Simulation summary

formula  symmetry  method  result
rock-salt SrO  -  DFT (LDA)  volume of the unit cell (8 atoms) 131.0 Å³
Y2IrO5  P21/c, #14  DFT-r2SCAN  volume of the unit cell (Z = 4) 401.9 Å³